According to r2SCAN+rVV10, Rb₂CmBr₆ (space group P3̄m1, #164) has a volume of the unit cell (9 atoms) of 307.6 Å³.
At the r2SCAN meta-GGA level, TaAgNiCu (space group I4̄m2, #119) shows a volume of the unit cell of 113.1 Å³ and a number of atoms in the cell of 8.
According to DFT (PBEsol), Ti₅Nb (space group Pmm2, #25) has a volume of the unit cell of 100.1 Å³ and a number of atoms in the cell of 6.
According to r2SCAN+U, Ti₃O₄ (space group Pnma, #62) has a volume of the unit cell (28 atoms) of 266.8 Å³ and a volume per atom of 9.530 Å³.
At the TPSS level, 6H-SiC (space group P6₃mc, #186) shows a volume of the unit cell (Z = 6) of 124.7 Å³.
At the r2SCAN meta-GGA level, ScTaNi₂P₂ (space group Pmn2₁, #31) shows a volume of the unit cell (12 atoms) of 157.9 Å³ and a volume per atom of 13.16 Å³.
At the r2SCAN+U level, Al₂CrMoO₆ (space group R3, #146) shows a volume of the unit cell (hexagonal axes, Z = 3) of 289.2 Å³.
At the HSE06 hybrid DFT level, LiZn₂GaO₄ (space group I4̄2m, #121) shows a volume of the unit cell (16 atoms) of 183.0 Å³ and a volume per atom of 11.44 Å³.
At the DFT (PBEsol) level, LiFe₂B₂ (space group I4/mmm, #139) shows a volume of the unit cell of 93.47 Å³ and a number of formula units Z of 2.
At the DFT-LDA level, HfRhAu2 (space group P4/mmm) shows a volume of the unit cell (4 atoms) of 65.49 Å³.
According to SevenNet-0 (machine-learned potential), Fe₂NiB₂ (space group P4/mbm, #127) has a volume of the unit cell (10 atoms) of 84.99 Å³.
According to EAM (force field), FeCo2Pd2Pt (space group Cm) has a volume of the unit cell (24 atoms) of 313.5 Å³.
At the DFT (PBE) level, cubic Laves phase ZrW₂ shows a volume of the unit cell of 448.8 Å³ and a number of formula units Z of 8.
According to HSE06 hybrid DFT, Be₂Si₃CN₄ (space group P4̄m2, #115) has a volume of the unit cell (20 atoms) of 172.4 Å³.
At the r2SCAN+D3(BJ)+SOC level, AuCOBr (space group Pmmn, #59) shows a volume of the unit cell (8 atoms) of 194.8 Å³.
At the DFT (PBEsol) level, ZrVS₄ (space group Pc, #7) shows a volume of the unit cell of 210.0 Å³, a number of atoms in the cell of 12 and a volume per atom of 17.50 Å³.
According to DFT (PBE), pyrite-type PtBi₂ has a volume of the unit cell (12 atoms) of 323.6 Å³.
At the r2SCAN+U+rVV10 level, MnFe₂O₄ (space group Cmcm, #63) shows a volume of the unit cell of 280.3 Å³, a number of atoms in the cell of 28 and a volume per atom of 10.01 Å³.
According to TM, ordered Ba₀.₂₅Ca₀.₇₅O (space group Cmmm, #65) has a volume of the unit cell of 251.5 Å³ and a number of atoms in the cell of 16.
According to DFT (PBEsol), La3NiAl3Ge2 (space group P-62m) has a volume of the unit cell (Z = 1) of 193.4 Å³.
At the r2SCANh level, BiTa₇O₁₉ (space group P6̄c2, #188) shows a volume of the unit cell of 668.5 Å³, a number of formula units Z of 2 and a volume per atom of 12.38 Å³.
According to DFT (PBEsol), Ti₂Sn (space group P6₃/mmc, #194) has a volume of the unit cell of 106.2 Å³ and a number of formula units Z of 2.
According to r2SCAN+rVV10, K₂La₃Ge₃ (space group P6₃/mcm, #193) has a volume of the unit cell (Z = 2) of 493.6 Å³.
According to HSE06 hybrid DFT, TiZrGe₂As₂ (space group P4mm, #99) has a volume of the unit cell of 104.9 Å³ and a number of formula units Z of 1.
At the DFT (PBEsol) level, Ti₂Ga (space group P6₃/mmc, #194) shows a volume of the unit cell of 93.62 Å³ and a number of formula units Z of 2.
According to r2SCAN meta-GGA, Ti3Fe6InGa2 (space group Immm) (remark: doubtful) has a volume of the unit cell of 333.4 Å³ and a number of formula units Z of 2.
According to SevenNet-l3i5+D3(BJ) (machine-learned potential), LaYO2I2 (space group Imma) has a volume of the unit cell (24 atoms) of 598.0 Å³.
According to rVV10, MnNi (space group P4/mmm, #123) has a volume of the unit cell (Z = 1) of 23.46 Å³ and a volume per atom of 11.73 Å³.
According to r2SCAN+U, AgCo₂GaF₈ (space group C2/m, #12) has a volume of the unit cell (Z = 2) of 301.7 Å³.
According to r2SCAN+rVV10, perovskite-type ScRh₃B has a volume of the unit cell of 67.95 Å³ and a number of atoms in the cell of 5.
According to DFT (PBEsol), ordered AlP₀.₈As₀.₂ (space group I4̄, #82) has a volume of the unit cell of 418.2 Å³ and a number of atoms in the cell of 20.
According to PBE+D3, Ge5Sn3 (space group P3m1) has a volume of the unit cell of 226.0 Å³ and a number of formula units Z of 1.